DFT results

Ag3ZrF8 (Pm-3m, #221) by r2SCAN => calculated density 5.82 g/cm^3
Zn2SSe (P3m1, #156), external pressure of 4 GPa by HSE06 => calculated minimum direct band gap 2.887 eV
Ca3RhSn (Fmmm) by r2SCAN => average Bader charge of Ca 1.27 e, average Bader charge of Rh -2.05 e, average Bader charge of Sn -1.76 e
LiYbNb2O6F (I-4m2, #119) by HSE06 => calculated band gap E_g 0.17 eV